First-principles data

Q: What does PBE give for smithsonite (zinc carbonate)?
A: The cell volume V (hexagonal axes) is 293.4 Å³ and the number of atoms in the cell is 30.

Task: estimate the PET-OMat-S (machine-learned potential) result for CoPdSi4 in P4/mmm.
Answer: unit cell volume (6 atoms) 86.07 Å³

Task: estimate the PET-OMat-S (machine-learned potential) result for orthorhombic FeNiB in Ima2.
Answer: volume of the unit cell (Z = 4) 107.0 Å³ and volume per atom 8.916 Å³

Q: What does r2SCAN give for Sc5Rh4In in P4/mmm?
A: The volume of the unit cell (10 atoms) is 177.2 Å³ and the volume per atom is 17.72 Å³.